Computed values

We ran PET-MAD-S 1.6 (machine-learned potential) on HfS2 in Pnma and found that its unit cell volume (12 atoms) is 210.5 Å³ and its volume per atom is 17.54 Å³.
We ran PET-OMAD-S (machine-learned potential) on orthorhombic ordered MgS0.5Se0.5 in Pmn2_1 and found that its cell volume V is 194.0 Å³ and its number of atoms in the cell is 8.
When rhombohedral As3BiSn6 in R-3m is calculated with PET-OMat-S (machine-learned potential), the volume of the unit cell (hexagonal axes) is 1000 Å³ and the number of formula units Z is 3.
We ran r²SCAN on orthorhombic CaCo3Si2 in Imma and found that its cell volume is 325.4 Å³ and its number of atoms in the cell is 24.
When tetragonal MoNV2 in P4/nmm is calculated with r²SCAN+SOC, the cell volume V is 92.90 Å³, the number of formula units Z is 2 and the volume per atom is 11.61 Å³.
We ran r²SCAN on trigonal ordered Sr0.8Ca0.2O in P3m1 and found that its cell volume V is 174.8 Å³ and its number of atoms in the cell is 10.
We ran r²SCAN on hexagonal Cu3Pt2 in P6_3/mmc and found that its cell volume (10 atoms) is 132.8 Å³.
We ran MACE-MPA-0 (machine-learned potential) on hexagonal CuGa2InO4 in P-6m2 and found that its unit cell volume (8 atoms) is 99.39 Å³ and its volume per atom is 12.42 Å³.